DFT results

Q: What does r²SCAN + spin-orbit coupling give for Ba2SrCaTe4 (space group P2/m)?
A: The Seebeck coefficient S of the undoped material at 900 K is -272 μV K⁻¹.

Task: estimate the r²SCAN + spin-orbit coupling result for BaHgSn (space group P63/mmc) (remark: The undoped crystal's own electrons and holes change the coefficient by 10 μV/K or more up to 10²⁰ per cm³ at 300 K, up to 10²⁰ at 600 K and up to 10²⁰ at 900 K, and the second set's often at heavier doping and lower temperature too. Those values, of which some even have their sign reversed, hang on the overlap, and on giving electrons and holes the same relaxation time. r2SCAN can close a real gap).
Answer: Seebeck tensor component Saa at 300 K without doping 2 μV K⁻¹, Seebeck tensor component Saa at 600 K without doping -17 μV K⁻¹, Seebeck tensor component Saa at 900 K without doping -32 μV K⁻¹, undoped c-axis Seebeck coefficient at 300 K -19 μV K⁻¹, undoped c-axis Seebeck coefficient at 600 K -52 μV K⁻¹ and undoped c-axis Seebeck coefficient at 900 K -82 μV K⁻¹

Task: estimate the HSE06 + spin-orbit coupling result for BeZnSn2As4 (space group I-42m).
Answer: Seebeck coefficient S of the undoped material at 600 K -328 μV K⁻¹ and Seebeck coefficient S of the undoped material at 900 K -248 μV K⁻¹

Task: estimate the r²SCAN + spin-orbit coupling result for InSiS3 (space group P-31m).
Answer: Seebeck coefficient S of the undoped material at 900 K -597 μV K⁻¹

Task: estimate the r²SCAN + spin-orbit coupling result for BaCuAs (space group P-6m2) (remark: The undoped crystal's own electrons and holes change the coefficient by 10 μV/K or more up to 10¹⁸ per cm³ at 300 K, up to 10¹⁹ at 600 K and up to 10²⁰ at 900 K, and the second set's often at heavier doping and lower temperature too. Those values hang on the gap, and on giving electrons and holes the same relaxation time. r2SCAN usually makes a gap too narrow. HSE06 gives these bands a gap of 0.55 eV).
Answer: Seebeck tensor component Saa at 300 K without doping 200 μV K⁻¹, Seebeck tensor component Saa at 600 K without doping 129 μV K⁻¹, Seebeck tensor component Saa at 900 K without doping 107 μV K⁻¹, undoped c-axis Seebeck coefficient at 300 K -41 μV K⁻¹, undoped c-axis Seebeck coefficient at 600 K -73 μV K⁻¹ and undoped c-axis Seebeck coefficient at 900 K -102 μV K⁻¹

Task: estimate the r²SCAN + spin-orbit coupling result for Cu2MoTe4 (space group I-42m) (remark: The undoped crystal's own electrons and holes change the coefficient by 10 μV/K or more up to 10¹⁹ per cm³ at 600 K and up to 10²⁰ at 900 K, and the second set's often at heavier doping and lower temperature too. Those values hang on the gap, and on giving electrons and holes the same relaxation time. r2SCAN usually makes a gap too narrow. HSE06 gives these bands a gap of 0.71 eV).
Answer: Seebeck tensor component Saa at 300 K without doping 314 μV K⁻¹, Seebeck tensor component Saa at 600 K without doping 198 μV K⁻¹, Seebeck tensor component Saa at 900 K without doping 171 μV K⁻¹, undoped c-axis Seebeck coefficient at 300 K 216 μV K⁻¹, undoped c-axis Seebeck coefficient at 600 K 40 μV K⁻¹ and undoped c-axis Seebeck coefficient at 900 K -33 μV K⁻¹

Task: estimate the HSE06 + spin-orbit coupling result for tetragonal InTe (space group I4/mcm).
Answer: Seebeck coefficient S of the undoped material at 300 K -87 μV K⁻¹, Seebeck coefficient S of the undoped material at 600 K -65 μV K⁻¹ and Seebeck coefficient S of the undoped material at 900 K -67 μV K⁻¹

Task: estimate the r²SCAN + spin-orbit coupling result for In4As3P (space group Pmm2) (remark: The undoped crystal's own electrons and holes change the coefficient by 10 μV/K or more up to 10¹⁸ per cm³ at 600 K and up to 10¹⁹ at 900 K, and the second set's often at heavier doping and lower temperature too. Those values, of which some even have their sign reversed, hang on the gap, and on giving electrons and holes the same relaxation time. r2SCAN usually makes a gap too narrow. HSE06 gives these bands a gap of 0.59 eV).
Answer: Seebeck coefficient S of the undoped material at 900 K -129 μV K⁻¹

Task: estimate the r²SCAN + spin-orbit coupling result for tetragonal chalcocite (Cu2S) (remark: The undoped crystal's own electrons and holes change the coefficient by 10 μV/K or more up to 10¹⁹ per cm³ at 900 K, and the second set's often at heavier doping and lower temperature too. Those values, of which some even have their sign reversed, hang on the gap, and on giving electrons and holes the same relaxation time. r2SCAN usually makes a gap too narrow).
Answer: Seebeck tensor component Saa at 600 K without doping -557 μV K⁻¹, Seebeck tensor component Saa at 900 K without doping -381 μV K⁻¹, undoped c-axis Seebeck coefficient at 600 K -554 μV K⁻¹ and undoped c-axis Seebeck coefficient at 900 K -389 μV K⁻¹

Task: estimate the r²SCAN + spin-orbit coupling result for PbCdO3 (space group Pnma) (remark: The undoped crystal's own electrons and holes change the coefficient by 10 μV/K or more up to 10¹⁹ per cm³ at 300 K, up to 10²⁰ at 600 K and up to 10²¹ at 900 K, and the second set's often at heavier doping and lower temperature too. Those values, of which some even have their sign reversed, hang on the gap, and on giving electrons and holes the same relaxation time. r2SCAN usually makes a gap too narrow).
Answer: Seebeck tensor component Saa at 300 K without doping -224 μV K⁻¹, Seebeck tensor component Saa at 600 K without doping -123 μV K⁻¹, Seebeck tensor component Saa at 900 K without doping -104 μV K⁻¹, intrinsic Sbb(600 K) -134 μV K⁻¹ and intrinsic Sbb(900 K) -111 μV K⁻¹

Task: estimate the r²SCAN + spin-orbit coupling result for AgScCr2O8·2H2O (space group P-1) (remark: The undoped crystal's own electrons and holes change the coefficient by 10 μV/K or more up to 10¹⁸ per cm³ at 900 K, and the second set's often at heavier doping and lower temperature too. Those values hang on the gap, and on giving electrons and holes the same relaxation time. r2SCAN usually makes a gap too narrow. HSE06 gives these bands a gap of 2.81 eV; The holes are so heavy that they may hop rather than move in bands, which the calculation assumes).
Answer: Seebeck coefficient S of the undoped material at 900 K -760 μV K⁻¹

Task: estimate the r²SCAN + spin-orbit coupling result for AuAsS (space group Pca21) (remark: The undoped crystal's own electrons and holes change the coefficient by 10 μV/K or more up to 10¹⁸ per cm³ at 600 K and up to 10¹⁹ at 900 K, and the second set's often at heavier doping and lower temperature too. Those values hang on the gap, and on giving electrons and holes the same relaxation time. r2SCAN usually makes a gap too narrow. HSE06 gives these bands a gap of 0.84 eV).
Answer: Seebeck tensor component Saa at 300 K without doping 417 μV K⁻¹, Seebeck tensor component Saa at 600 K without doping 333 μV K⁻¹, Seebeck tensor component Saa at 900 K without doping 311 μV K⁻¹, intrinsic Sbb(300 K) -458 μV K⁻¹, intrinsic Sbb(600 K) -288 μV K⁻¹ and intrinsic Sbb(900 K) -254 μV K⁻¹

Q: What does r²SCAN + spin-orbit coupling give for NaCd4P3 (space group R-3m) (remark: The undoped crystal's own electrons and holes change the coefficient by 10 μV/K or more up to 10¹⁸ per cm³ at 600 K and up to 10¹⁹ at 900 K, and the second set's often at heavier doping and lower temperature too. Those values, of which some even have their sign reversed, hang on the gap, and on giving electrons and holes the same relaxation time. r2SCAN usually makes a gap too narrow. HSE06 gives these bands a gap of 0.65 eV)?
A: The Seebeck tensor component Saa at 300 K without doping is -481 μV K⁻¹, the Seebeck tensor component Saa at 600 K without doping is -243 μV K⁻¹, the Seebeck tensor component Saa at 900 K without doping is -185 μV K⁻¹, the undoped c-axis Seebeck coefficient at 300 K is -491 μV K⁻¹, the undoped c-axis Seebeck coefficient at 600 K is -224 μV K⁻¹ and the undoped c-axis Seebeck coefficient at 900 K is -122 μV K⁻¹.

Task: estimate the r²SCAN + spin-orbit coupling result for BaAuAs (space group P63/mmc) (remark: The undoped crystal's own electrons and holes change the coefficient by 10 μV/K or more up to 10²⁰ per cm³ at 300 K, up to 10²⁰ at 600 K and up to 10²⁰ at 900 K, and the second set's often at heavier doping and lower temperature too. Those values, of which some even have their sign reversed, hang on the overlap, and on giving electrons and holes the same relaxation time. r2SCAN can close a real gap).
Answer: Seebeck tensor component Saa at 300 K without doping 14 μV K⁻¹, Seebeck tensor component Saa at 600 K without doping -9 μV K⁻¹, Seebeck tensor component Saa at 900 K without doping -23 μV K⁻¹ and undoped c-axis Seebeck coefficient at 300 K 33 μV K⁻¹

Q: What does r²SCAN + spin-orbit coupling give for HgZnTe2 (space group P-4m2) (remark: The undoped crystal's own electrons and holes change the coefficient by 10 μV/K or more up to 10¹⁸ per cm³ at 600 K and up to 10¹⁹ at 900 K, and the second set's often at heavier doping and lower temperature too. Those values, of which some even have their sign reversed, hang on the gap, and on giving electrons and holes the same relaxation time. r2SCAN usually makes a gap too narrow. HSE06 gives these bands a gap of 0.67 eV)?
A: The Seebeck coefficient S of the undoped material at 300 K is -391 μV K⁻¹, the Seebeck coefficient S of the undoped material at 600 K is -215 μV K⁻¹ and the Seebeck coefficient S of the undoped material at 900 K is -150 μV K⁻¹.

Task: estimate the r²SCAN + spin-orbit coupling result for MoTe4Br (space group P-1) (remark: The undoped crystal's own electrons and holes change the coefficient by 10 μV/K or more up to 10¹⁹ per cm³ at 900 K, and the second set's often at heavier doping and lower temperature too. Those values, of which some even have their sign reversed, hang on the gap, and on giving electrons and holes the same relaxation time. r2SCAN usually makes a gap too narrow. HSE06 gives these bands a gap of 1.29 eV).
Answer: Seebeck coefficient S of the undoped material at 600 K -402 μV K⁻¹ and Seebeck coefficient S of the undoped material at 900 K -294 μV K⁻¹